First-principles data

HSE06+SOC run on orthorhombic scandium sulfide (Sc2S3) [#70], electrons as charge carriers finished: Seebeck coefficient α for a doping density of 1e+18/cm³ at 300 K = -512 uV/K, Seebeck coefficient α for a doping density of 1e+19/cm³ at 300 K = -316 uV/K, Seebeck coefficient α for a doping density of 1e+20/cm³ at 300 K = -142 uV/K, Seebeck coefficient α for a doping density of 1e+21/cm³ at 300 K = -32 uV/K
HSE06+SOC run on C5H6BiCl4N [Cc], electrons finished: Seebeck coefficient α for a doping density of 1e+18/cm³ at 300 K = -590 uV/K, Seebeck coefficient α for a doping density of 1e+19/cm³ at 300 K = -394 uV/K, Seebeck coefficient α for a doping density of 1e+20/cm³ at 300 K = -210 uV/K, Seebeck coefficient α for a doping density of 1e+21/cm³ at 300 K = -67 uV/K
HSE06+SOC run on monoclinic CaH2O2 [#15], hole transport finished: Seebeck coefficient α for a doping density of 1e+18/cm³ at 300 K = 656 uV/K, Seebeck coefficient α for a doping density of 1e+19/cm³ at 300 K = 458 uV/K, Seebeck coefficient α for a doping density of 1e+20/cm³ at 300 K = 268 uV/K, Seebeck coefficient α for a doping density of 1e+21/cm³ at 300 K = 122 uV/K
r²SCAN+SOC run on tetragonal potassium magnesium antimonide (KMgSb) [#129], electrons as charge carriers finished: Seebeck coefficient α for a doping density of 1e+18/cm³ at 300 K = -379 uV/K, Seebeck coefficient α for a doping density of 1e+19/cm³ at 300 K = -191 uV/K, Seebeck coefficient α for a doping density of 1e+20/cm³ at 300 K = -64 uV/K, Seebeck coefficient α for a doping density of 1e+21/cm³ at 300 K = -47 uV/K
HSE06+SOC run on orthorhombic AsPSiZn [#24], hole transport finished: Seebeck coefficient α for a doping density of 1e+18/cm³ at 300 K = 450 uV/K, Seebeck coefficient α for a doping density of 1e+19/cm³ at 300 K = 268 uV/K, Seebeck coefficient α for a doping density of 1e+20/cm³ at 300 K = 130 uV/K, Seebeck coefficient α for a doping density of 1e+21/cm³ at 300 K = 50 uV/K
r²SCAN+SOC run on orthorhombic cadmium beryllium telluride (CdBeTe2) [#31], electrons as charge carriers finished: Seebeck coefficient α for a doping density of 1e+18/cm³ at 300 K = -410 uV/K, Seebeck coefficient α for a doping density of 1e+19/cm³ at 300 K = -219 uV/K, Seebeck coefficient α for a doping density of 1e+20/cm³ at 300 K = -77 uV/K, Seebeck coefficient α for a doping density of 1e+21/cm³ at 300 K = -41 uV/K
r²SCAN+SOC run on orthorhombic barium calcium germanide (BaCaGe) [#62], electrons as charge carriers (remark: The undoped crystal's own electrons and holes change the coefficient by 10 μV/K or more up to 10¹⁸ per cm³ at 600 K and up to 10¹⁹ at 900 K, and the second set's often at heavier doping and lower temperature too. Those values hang on the gap, and on giving electrons and holes the same relaxation time. r2SCAN usually makes a gap too narrow. HSE06 gives these bands a gap of 0.68 eV) finished: Seebeck coefficient α for a doping density of 1e+18/cm³ at 300 K = -365 uV/K, Seebeck coefficient α for a doping density of 1e+19/cm³ at 300 K = -180 uV/K, Seebeck coefficient α for a doping density of 1e+20/cm³ at 300 K = -63 uV/K, Seebeck coefficient α for a doping density of 1e+21/cm³ at 300 K = -28 uV/K
r²SCAN+SOC run on tetragonal magnesium zinc oxide (MgZnO2) [#122], electrons as charge carriers finished: Seebeck coefficient α for a doping density of 1e+18/cm³ at 300 K = -342 uV/K, Seebeck coefficient α for a doping density of 1e+19/cm³ at 300 K = -159 uV/K, Seebeck coefficient α for a doping density of 1e+20/cm³ at 300 K = -44 uV/K
r²SCAN+SOC run on monoclinic H5O8P2Rb [#15], hole transport (remark: The holes are so heavy that they may hop rather than move in bands, which the calculation assumes) finished: Seebeck coefficient α for a doping density of 1e+18/cm³ at 300 K = 818 uV/K, Seebeck coefficient α for a doping density of 1e+19/cm³ at 300 K = 620 uV/K, Seebeck coefficient α for a doping density of 1e+20/cm³ at 300 K = 421 uV/K, Seebeck coefficient α for a doping density of 1e+21/cm³ at 300 K = 220 uV/K
HSE06+SOC run on monoclinic O6PtSr2Te [#12], hole transport finished: Seebeck coefficient α for a doping density of 1e+18/cm³ at 300 K = 699 uV/K, Seebeck coefficient α for a doping density of 1e+19/cm³ at 300 K = 500 uV/K, Seebeck coefficient α for a doping density of 1e+20/cm³ at 300 K = 302 uV/K, Seebeck coefficient α for a doping density of 1e+21/cm³ at 300 K = 112 uV/K
r²SCAN+SOC run on C6H6BrCdNO3 [P-1], holes (remark: The holes are so heavy that they may hop rather than move in bands, which the calculation assumes) finished: Seebeck coefficient α for a doping density of 1e+18/cm³ at 300 K = 724 uV/K, Seebeck coefficient α for a doping density of 1e+19/cm³ at 300 K = 526 uV/K, Seebeck coefficient α for a doping density of 1e+20/cm³ at 300 K = 329 uV/K, Seebeck coefficient α for a doping density of 1e+21/cm³ at 300 K = 142 uV/K
HSE06+SOC run on orthorhombic sodium copper zirconium sulfide (NaCuZrS3) [#63], hole transport finished: Seebeck coefficient α for a doping density of 1e+18/cm³ at 300 K = 532 uV/K, Seebeck coefficient α for a doping density of 1e+19/cm³ at 300 K = 335 uV/K, Seebeck coefficient α for a doping density of 1e+20/cm³ at 300 K = 144 uV/K, Seebeck coefficient α for a doping density of 1e+21/cm³ at 300 K = 45 uV/K
HSE06+SOC run on cubic PoYb [#225], electrons as charge carriers finished: Seebeck coefficient α for a doping density of 1e+18/cm³ at 300 K = -447 uV/K, Seebeck coefficient α for a doping density of 1e+19/cm³ at 300 K = -253 uV/K, Seebeck coefficient α for a doping density of 1e+20/cm³ at 300 K = -90 uV/K, Seebeck coefficient α for a doping density of 1e+21/cm³ at 300 K = -23 uV/K
r²SCAN+SOC run on trigonal silver scandium indium oxide (Ag2ScInO4) [#164], electrons as charge carriers finished: Seebeck coefficient α for a doping density of 1e+18/cm³ at 300 K = -377 uV/K, Seebeck coefficient α for a doping density of 1e+19/cm³ at 300 K = -189 uV/K, Seebeck coefficient α for a doping density of 1e+20/cm³ at 300 K = -57 uV/K
HSE06+SOC run on SbS [P-3m1], electrons finished: Seebeck coefficient α for a doping density of 1e+18/cm³ at 300 K = -80 uV/K, Seebeck coefficient α for a doping density of 1e+19/cm³ at 300 K = -102 uV/K, Seebeck coefficient α for a doping density of 1e+20/cm³ at 300 K = -15 uV/K
r²SCAN+SOC run on Cu2BeSiTe4 [I-42m], holes (remark: The undoped crystal's own electrons and holes change the coefficient by 10 μV/K or more up to 10¹⁸ per cm³ at 300 K, up to 10¹⁹ at 600 K and up to 10²⁰ at 900 K, and the second set's often at heavier doping and lower temperature too. Those values, of which some even have their sign reversed, hang on the gap, and on giving electrons and holes the same relaxation time. r2SCAN usually makes a gap too narrow. HSE06 gives these bands a gap of 0.64 eV) finished: Seebeck coefficient α for a doping density of 1e+18/cm³ at 300 K = 288 uV/K, Seebeck coefficient α for a doping density of 1e+19/cm³ at 300 K = 177 uV/K, Seebeck coefficient α for a doping density of 1e+20/cm³ at 300 K = 93 uV/K, Seebeck coefficient α for a doping density of 1e+21/cm³ at 300 K = 34 uV/K
HSE06+SOC run on monoclinic AsBe2Ge2P3 [#5], electrons as charge carriers finished: Seebeck coefficient α for a doping density of 1e+18/cm³ at 300 K = -435 uV/K, Seebeck coefficient α for a doping density of 1e+19/cm³ at 300 K = -245 uV/K, Seebeck coefficient α for a doping density of 1e+20/cm³ at 300 K = -97 uV/K, Seebeck coefficient α for a doping density of 1e+21/cm³ at 300 K = -37 uV/K
HSE06+SOC run on Ba2BiInS5 [Cmc21], holes finished: Seebeck coefficient α for a doping density of 1e+18/cm³ at 300 K = 550 uV/K, Seebeck coefficient α for a doping density of 1e+19/cm³ at 300 K = 354 uV/K, Seebeck coefficient α for a doping density of 1e+20/cm³ at 300 K = 176 uV/K, Seebeck coefficient α for a doping density of 1e+21/cm³ at 300 K = 42 uV/K
r²SCAN+SOC run on rhombohedral O7PSc3 [#160], hole transport finished: Seebeck coefficient α for a doping density of 1e+18/cm³ at 300 K = 744 uV/K, Seebeck coefficient α for a doping density of 1e+19/cm³ at 300 K = 545 uV/K, Seebeck coefficient α for a doping density of 1e+20/cm³ at 300 K = 347 uV/K, Seebeck coefficient α for a doping density of 1e+21/cm³ at 300 K = 156 uV/K
r²SCAN+SOC run on tetragonal Ba2HfS2Te2 [#139], hole transport (remark: The undoped crystal's own electrons and holes change the coefficient by 10 μV/K or more up to 10¹⁸ per cm³ at 300 K, up to 10¹⁹ at 600 K and up to 10²⁰ at 900 K, and the second set's often at heavier doping and lower temperature too. Those values, of which some even have their sign reversed, hang on the gap, and on giving electrons and holes the same relaxation time. r2SCAN usually makes a gap too narrow. HSE06 gives these bands a gap of 0.56 eV) finished: Seebeck coefficient α for a doping density of 1e+18/cm³ at 300 K = 365 uV/K, Seebeck coefficient α for a doping density of 1e+19/cm³ at 300 K = 200 uV/K, Seebeck coefficient α for a doping density of 1e+20/cm³ at 300 K = 85 uV/K, Seebeck coefficient α for a doping density of 1e+21/cm³ at 300 K = 30 uV/K
r²SCAN+SOC run on hexagonal In2SeTe [#187], hole transport (remark: The undoped crystal's own electrons and holes change the coefficient by 10 μV/K or more up to 10¹⁸ per cm³ at 600 K and up to 10¹⁹ at 900 K, and the second set's often at heavier doping and lower temperature too. Those values, of which some even have their sign reversed, hang on the gap, and on giving electrons and holes the same relaxation time. r2SCAN usually makes a gap too narrow. HSE06 gives these bands a gap of 0.59 eV) finished: Seebeck coefficient α for a doping density of 1e+18/cm³ at 300 K = 365 uV/K, Seebeck coefficient α for a doping density of 1e+19/cm³ at 300 K = 183 uV/K, Seebeck coefficient α for a doping density of 1e+20/cm³ at 300 K = 58 uV/K
HSE06+SOC run on SnGe3S4 [Pm], electrons finished: Seebeck coefficient α for a doping density of 1e+18/cm³ at 300 K = -511 uV/K, Seebeck coefficient α for a doping density of 1e+19/cm³ at 300 K = -317 uV/K, Seebeck coefficient α for a doping density of 1e+20/cm³ at 300 K = -143 uV/K, Seebeck coefficient α for a doping density of 1e+21/cm³ at 300 K = -42 uV/K
HSE06+SOC run on hexagonal barium platinum zirconium oxide (Ba3Pt2ZrO9) [#194], hole transport finished: Seebeck coefficient α for a doping density of 1e+18/cm³ at 300 K = 704 uV/K, Seebeck coefficient α for a doping density of 1e+19/cm³ at 300 K = 506 uV/K, Seebeck coefficient α for a doping density of 1e+20/cm³ at 300 K = 308 uV/K
HSE06+SOC run on orthorhombic AsLaS [#62], hole transport finished: Seebeck coefficient α for a doping density of 1e+18/cm³ at 300 K = 120 uV/K, Seebeck coefficient α for a doping density of 1e+19/cm³ at 300 K = 131 uV/K, Seebeck coefficient α for a doping density of 1e+20/cm³ at 300 K = 34 uV/K